BaAg2Ge2 [I4/mmm] by r2SCAN → formation energy -0.4 eV/atom